Simulation summary

crystal, symmetry, case, theory, surface IP [eV]
olivine-type CaYGaO4, Pnma, "(301) surface, ending in O over O and Ga, from the bulk band edges", DFT-HSE06, 7.38
orthorhombic GaTeI, Pnnm, (010) slab, r2SCAN+rVV10, 6.01
orthorhombic Sn2Pb3SeTe4, Imm2, "(100) slab, slab thickness = 4.5 Å", DFT-PBEsol, 4.40
orthorhombic MnSrBaSe3, Pnma, "(100) slab, Ba-terminated, with Se beneath, from the bulk band edges", DFT-HSE06, 4.65
LiBiSiS4, P4/nbm, (100) surface, r2SCAN+rVV10, 6.70
triclinic BiYCaSrO6, P-1, "(001) slab, terminated by 2 O, with YBi beneath, from the bulk band edges", DFT-r2SCAN, 5.96
monoclinic BiRuSb, P21/c, "(010) slab, slab thickness = 6.8 Å", DFT-r2SCAN, 4.61
monoclinic AlPO4, P2, (10-1) slab, DFT-r2SCAN, 6.54